Simulation summary

Ti2InGe (P63/mmc) by MACE-MPA-0 (machine-learned potential) => second-order elastic constant C44 72.54 GPa, Poisson's ratio (Voigt–Reuss–Hill average) 0.366, polycrystalline longitudinal elastic wave velocity v_l 4.683 km/s, polycrystalline transverse sound velocity 2.151 km/s, elastic Debye temperature θ_D 269.5 K
AgIn2 (I4/mmm), at 2 GPa by WC => electronic density of states near the Fermi level (within about 0.2 eV) 0.426 states/eV per atom, average Fermi velocity 11.60 10⁵ m/s
AgNi2O4 (P2/m) by r2SCAN meta-GGA (remark: the magnetic order is undecided) => net spin moment 0.14 μB/atom
Bi(IO3)3 (R-3) by r2SCAN+rVV10 => formation energy from the elements -0.56 eV atom⁻¹